Calculated properties

Within r2SCAN+U, triclinic Sr2CoPdO6 (No. 2) is found to have a pressure derivative of the band gap of 9.5 meV/GPa, a computed volumetric deformation potential of the energy gap of -1.11 eV, a computed direct band gap deformation potential ∂E_g,dir/∂ln V of -1.89 eV, a normalized volume derivative of the magnetic moment, (V/M)(dM/dV) of 0.55 and a hydrostatic bulk modulus of 116 GPa.
Within r2SCAN+rVV10, monoclinic LiTl3Ce2Se6 (No. 12) is found to have an atomic volume of 29 Å3/atom.
Within PBEsol+DMFT, Ti substituting for Si in CuSiO3 (Pmma) (12.5% Ti) (remark: not the ground state) is found to have a largest paramagnetic-state d-shell local moment at long times of 0.858 μB and a largest instantaneous d-shell moment m_inst of 0.938 μB.
orthorhombic BiAlO4 (No. 65) was studied in DFT (r2SCAN), where its static dielectric constant κ equals 14.